Computed values

Formula & Symmetry & Functional & Result \\
\hline
TaTi2Mo3Al2 & C2 & r2SCAN+D3(BJ)-ATM & unit-cell volume (Z = 2) 251.7 Å³ \\
C₄H₄Br₄O₄Pb₃ & Pbcn, orthorhombic & r2SCAN+rVV10 & unit cell volume (Z = 4) 1277 Å³ \\
Ag1 Cu2 In1 & F4̄3m, cubic & DFT (PBEsol) & cell volume (16 atoms) 242.6 Å³ \\
C₁₀H₁₀Br₈N₂Sn & P1̄, triclinic & r2SCAN+rVV10 & conventional cell volume 492.9 Å³; number of formula units Z 1 \\
ZnAuAlO4 & R3m & DFT-LDA & volume of the conventional unit cell (hexagonal axes) 232.0 Å³; number of formula units Z 3; volume per atom 11.05 Å³ \\
Ca1 P1 & P6̄2m, hexagonal & r2SCAN meta-GGA & unit-cell volume (12 atoms) 289.1 Å³ \\
Bi1 H56 I9 N4 Si24 & P1̄, triclinic & r2SCAN meta-GGA & cell volume 1842 Å³; number of formula units Z 1 \\
Co1 Hf1 Zr1 & Ima2, orthorhombic & r2SCAN meta-GGA & unit-cell volume (Z = 4) 219.4 Å³ \\
ordered Sr₀.₅Ca₀.₅PbBr₄ & P2/m, monoclinic & r2SCAN+rVV10 & unit-cell volume (12 atoms) 424.0 Å³ \\
F5 Hf1 K1 & C222₁, orthorhombic & r2SCAN+rVV10 & volume of the unit cell 505.7 Å³; number of atoms in the cell 28; volume per atom 18.06 Å³ \\
ordered Al₀.₇₅In₀.₂₅Sb & P4̄3m, cubic & r2SCAN meta-GGA & cell volume (8 atoms) 246.2 Å³ \\
As6 Ca5 Fe2 & Pbam, orthorhombic & DFT (PBE) & cell volume V 616.5 Å³; number of atoms in the cell 26; volume per atom 23.71 Å³ \\